Simulation summary

Calculations on AsVSe2Te2 in P2/m with LDA yield a magnetic moment of 0.00 μB per formula unit.
With HSE06, we obtain for Na2SrSbH in P4/mbm a total spin moment per formula unit of 0.00 μB.
With r²SCAN+U, we obtain for Zn3Mn5O8 in P63mc a total spin moment of 0.00 μB/formula unit.
Calculations on Ho3PbN in Pm-3m with r2SCAN (remark: 4f moments left out) yield a total magnetic moment per formula unit of 0.00 μB.
Calculations on Mn2FeTaO6 in R3 with r2SCAN yield a net magnetic moment of 5.0 μB/formula unit.
Calculations on Sc4C2PI in R-3m with r2SCAN yield a total spin moment of 0.00 μB per formula unit.
With r2SCAN, we obtain for Ti6InSe in Pm-3 a total magnetic moment per formula unit of 4.20 μB.
With r2SCAN, we obtain for MnPtF6 in R-3 a magnetic moment per formula unit of 0.00 μB.
With r2SCAN, we obtain for Ho2Ni12Ge7 in P-6 (remark: 4f moments left out) a total magnetic moment per formula unit of 0.00 μB.
Calculations on CrTiO5 in P4/n with r²SCAN+rVV10 yield a total spin moment of 0.00 μB/formula unit.
With r2SCAN, we obtain for K2SrTa2O7 in I4/mmm a magnetic moment of 0.00 μB per formula unit.
With PBE, we obtain for RbMnF4 in C2/m a magnetic moment per formula unit of 4.00 μB.